Computed values

Within DFT-r2SCAN, Cu$_{5}$Au$_{4}$Zn (C2/m) is found to have a zinc electric field gradient (V$_{zz}$) of 1.77 ×10²¹ V/m², a η of the EFG at Zn of 0.74, a Zn quadrupolar coupling constant C$_{Q}$ (absolute value) of 5.21 MHz and a highest nuclear quadrupole resonance frequency of zinc of 1.44 MHz.

The (100) surface of Ca3Tl (Fm-3m) (ending in half a plane of Ca over CaTl) was studied in DFT-r2SCAN, where its work function Φ equals 3.13 eV.

BaPd2InSn (P4/nmm) was studied in DFT-r2SCAN, where its average volume of barium atoms by Bader partitioning equals 26.6 Å³, its average volume of palladium atoms by Bader partitioning equals 24.7 Å³, its average volume of indium atoms by Bader partitioning equals 22.6 Å³ and its average volume of tin atoms by Bader partitioning equals 24.8 Å³.

LaPtSi2 (Cmcm) was studied in DFT-r2SCAN, where its stiffness coefficient c$_{44}$ equals 73.0 GPa, its stiffness coefficient c$_{55}$ equals 58.2 GPa and its stiffness coefficient c$_{66}$ equals 72.8 GPa.

Li2CaMgI6 (R3) was studied in DFT-PBEsol, where its lowest zone-centre optic mode frequency (negative when imaginary) equals 43.93 1/cm.

Within DFT-r2SCAN, La$_{2}$CdSi$_{2}$ (P4/mbm) is found to have an unscreened Drude plasma energy of 2.48 eV, a lowest plasmon energy ħω_pl of 12.96 eV, a total solar absorptance of an opaque surface of 49 %, a T$_{lum}$ (film thickness 10 nm) of 21 %, a spectral width of the hyperbolic regime of 0.00 eV and a ⟨ε$_{2}$^inter⟩ (800–2500 nm) of 20.

Within r2SCAN shifted to the HSE06 gap, LiSrYS$_{3}$ (C2/m) is found to have a refractive index in the long-wavelength limit of 2.23, an electronic dielectric constant of 4.98, a refractive index at a wavelength of 589 nm of 2.34, a long-wavelength Δn of 0.047, a Δn(589 nm) of 0.056 and an Abbe value of 15.

nitrogen monosulfide (P2$_{1}$/c) was studied in r2SCAN+D3(BJ), where its average volume per atom equals 16.3 Å³/atom.

the AlGaAs$_{2}$(001)–NiSi$_{2}$ interface was studied in r2SCAN with HSE06 band edges (remark: this method failed a lab check: a barrier's change between two contacts on one III–V crystal; this method failed a lab check: a barrier's change between two nitrides or other such compounds on Si or Ge), where its Schottky barrier to the conduction band equals 1.18 eV and its Schottky barrier to the valence band equals 0.559 eV.

Within DFT-PBEsol, the (11-20) surface of Pd3Ge4 (R-3m) (5.9 Å film) is found to have a surface energy γ of 1.00 J/m^2.

Ag$_{2}$AlBSe$_{4}$ (I-4) (at 300 kelvin) was studied in DFT-r2SCAN, where its lattice thermal conductivity equals 0.74 W/(m·K), its κ$_{lat}$ without phonon-isotope scattering equals 0.75 W/(m·K), its phonon thermal conductivity κ$_{ph}$ in grains of size 100 nm equals 0.67 W/(m·K), its thermal diffusivity of the lattice equals 0.44 mm²/s, its ρc_v equals 1.70 MJ/(m³ K) and its heat-capacity-weighted relative anharmonic linewidth (% of phonon frequency) equals 4.7.

ZrRhAs (F-43m) (at 300 kelvin) was studied in DFT-r2SCAN, where its median heat-carrier MFP equals 45 nm, its v$_{median}$ of heat-carrying phonons equals 2.7 km s⁻¹ and its median heat-carrier lifetime equals 16 ps.

In$_{14}$GaBi (P4/mmm) was studied in DFT-r2SCAN, where its minimum In–Ga interatomic distance equals 3.24 Å, its In–In nearest-neighbor distance equals 3.26 Å and its minimum In–Bi interatomic distance equals 3.34 Å.

Sr$_{2}$CuO$_{2}$I (R-3m) was studied in DFT-r2SCAN (remark: doubtful: two programs disagree under PBEsol), where its electron effective mass equals 0.99 m0.

BiInSe$_{2}$ (R3m) was studied in r2SCAN + spin-orbit coupling (remark: The undoped crystal's own electrons and holes change the coefficient by 10 μV/K or more up to 10¹⁸ per cm³ at 300 K, up to 10¹⁹ at 600 K and up to 10²⁰ at 900 K, and the second set's often at heavier doping and lower temperature too. Those values hang on the gap, and on giving electrons and holes the same relaxation time. r2SCAN usually makes a gap too narrow. HSE06 gives these bands a gap of 0.20 eV), where its undoped a-axis Seebeck coefficient at 300 K equals -26 uV/K, its undoped a-axis Seebeck coefficient at 600 K equals -9 uV/K, its undoped a-axis Seebeck coefficient at 900 K equals 7 uV/K, its c-axis Seebeck coefficient α$_{c}$ (undoped, T = 300 K) equals 122 uV/K, its c-axis Seebeck coefficient α$_{c}$ (undoped, T = 600 K) equals 127 uV/K and its c-axis Seebeck coefficient α$_{c}$ (undoped, T = 900 K) equals 86 uV/K.

AgCuAl$_{2}$Se$_{4}$ (I-4) was studied in DFT-r2SCAN, where its calculated E$_{gap}$ equals 1.48 eV.

ScGaAl2N4 (Pm) (-1.5% biaxial strain in the (100) plane) was studied in DFT-HSE06, where its calculated E$_{g}$ (direct) equals 4.638 eV.

ordered LiTaSe$_{1.5}$S$_{0.5}$ (P3m1) was studied in MS-B86bl, where its formation enthalpy equals -1.02 eV/atom.

Within DFT-r2SCAN, Ag$_{5}$ScF$_{8}$ (C2) is found to have a powder d$_{eff}$ of 3.42 pm/V, a maximum second-order NLO coefficient d for co-polarized fundamental and SH waves of 5.61 pm/V and a Miller δ of 0.329 pm/V.

Within r2SCAN+U, LiCoSiO4 (C2) is found to have a formation enthalpy of -2.18 eV/atom.

dithionitronium hexafluoroarsenate (C2/m) was studied in r2SCAN+rVV10, where its band gap pressure coefficient equals -94.1 meV/GPa, its calculated band gap volume deformation potential equals 1.76 eV, its calculated logarithmic volume derivative of the minimum direct bandgap equals 1.82 eV and its modulus of hydrostatic compression equals 18.7 GPa.

Within DFT-r2SCAN, Mg2Ag12Ga7 (P-3) is found to have a minimum Ag–Ga interatomic distance of 2.65 Å and a Mg–Mg nearest-neighbor distance of 2.96 Å.

Within DFT-r2SCAN, cubic antiperovskite Ni$_{3}$CuN is found to have a plasma frequency ω$_{p}$ of 3.97 eV, a v$_{F}$,rms of 3.11 ×10⁵ m/s, a ρλ of 10.3 ×10⁻¹⁶ Ω m² and a transport spin polarisation of 2 %.

ZnIn$_{2}$Ga$_{6}$ (P2/m) was studied in DFT-r2SCAN, where its In quadrupolar coupling constant C$_{Q}$ (absolute value) equals 119 MHz and its highest nuclear quadrupole resonance frequency of indium equals 18.5 MHz.

Conduction electrons in Y$_{3}$Mg$_{2}$Sb$_{3}$O$_{14}$ (R-3m) was studied in r2SCAN + spin-orbit coupling, where its thermoelectric power at 900 K and a carrier density of 1e+18 cm⁻³ equals -526 uV/K, its thermoelectric power at 900 K and a carrier density of 1e+19 cm⁻³ equals -330 uV/K and its thermoelectric power at 900 K and a carrier density of 1e+20 cm⁻³ equals -150 uV/K.

ordered Ba$_{2}$Sn$_{0.5}$Si$_{0.5}$S$_{4}$ (Pm) was studied in r2SCAN+rVV10, where its formation enthalpy equals -1.87 eV/atom.

Within r2SCAN+rVV10, Tl$_{2}$InSe$_{3}$ (C2/c) is found to have a thallium electric field gradient (V$_{zz}$) of -8.96 ×10²¹ V/m², a η of the EFG at Tl of 0.89, an indium electric field gradient (V$_{zz}$) of 5.24 ×10²¹ V/m², a η of the EFG at In of 0.82, an In quadrupolar coupling constant C$_{Q}$ (absolute value) of 97.8 MHz and a highest nuclear quadrupole resonance frequency of indium of 15.4 MHz.

Within r2SCAN+rVV10, BaCaMgBi2 (Cmc21) is found to have an average volume per atom of 34.6 Å³/atom.

Within r2SCAN+rVV10, tetragonal PrSF(001)/monoclinic As$_{2}$Te$_{3}$(100) is found to have an ideal work of separation (W$_{sep}$) of 0.337 J/m^2, a d$_{min}$ (film–substrate) of 3.36 Å and an interfacial dipole energy of 0.311 eV.

trigonal Sb$_{2}$Te(0001)/trigonal SrMg$_{2}$N$_{2}$(0001) was studied in r2SCAN+rVV10, where its d$_{min}$ (film–substrate) equals 3.00 Å and its interfacial dipole energy equals 0.99 eV.

Within r2SCAN+rVV10, a HfN(100) contact to 1L WSSe (Se side down) is found to have an energy per unit area to separate the interface into unrelaxed slabs of 0.989 J/m^2, an out-of-plane spacing between the 2D layer and the electrode of 2.97 Å, a contact work function of 2.24 eV and a VL shift on addition of the two-dimensional layer of 2.14 eV.

Within r2SCAN+U shifted to the HSE06 gap, Yb$_{2}$Co(SO$_{4}$)$_{2}$(TeO$_{3}$)$_{2}$ (P-1) is found to have a refractive index in the long-wavelength limit of 1.73, an electronic dielectric constant of 3.00, a refractive index at a wavelength of 589 nm of 1.76, a long-wavelength Δn of 0.081, a Δn(589 nm) of 0.092 and an Abbe value of 33.